crystal, symmetry, theory, convex hull distance ΔE_hull [meV atom⁻¹], ρ [g/cm³], ΔHf (incl. SOC) [eV per atom]
HfKFrO3, Cmcm, r2SCAN, 0.0, 6.67, -2.695